Computed values

Ga2Al5As2Sb5 (space group R3m, no. 160); PET-OMat-S (machine-learned potential); unit cell volume (hexagonal axes): 1184 Å³; number of formula units Z: 3